First-principles data

At the r2SCAN level, Sn2NaP2 (No. 166) shows a crystal density of 4.44 g cm⁻³, a formation energy ΔE_cp relative to the most competing phases of -17 meV/atom and a DOS(E_F) of 0.26 per eV per atom.
At the HSEsol level, cubic AgRb2SbCl6 shows a calculated bandgap of 2.01 eV.
According to r2SCAN+rVV10, InZrS3Cl (P21/m) has an electron density-of-states effective mass of 1.24 m_0, a smallest principal value of the conduction-band effective mass tensor of 0.29 m_0, a splitting between the lowest and next conduction bands at the conduction band minimum of 0.41 eV, a hole density-of-states effective mass of 1.85 m_0, a hole effective mass in the lightest direction of 0.34 m_0 and a maximum eigenvalue of the hole effective-mass tensor of 6.79 m_0.
At the PBE level, Pd-covered Pt(111) held at 150 °C shows a mean d-band energy of -1.88 eV, a lowest exchange energy E_ex with the second layer of -0.05 eV, a ν(M–CO) of atop CO of 464 cm-1 and a C-O bond stretching frequency of CO in the on-top position of 2059 cm-1.
Experimentally, CuAl (C2/m) has a resistivity of 11.4 μΩ cm. According to PBEsol, CuAl (No. 166) has an electrical resistivity at 300 K of 5.5 micro-ohm cm.
At the r2SCAN level, W10C9 (R-3m) shows a net spin moment of 0.00 μB/atom.
At the HSE06 level, VCsTeO6 (No. 46) shows a calculated minimum direct band gap of 3.59 eV and a crystal density of 5.28 g cm⁻³.
At the r2SCAN+rVV10, from the Fermi surface level, CsW4S8 (P-6m2) shows a direction-averaged plasma frequency of 1.81 eV.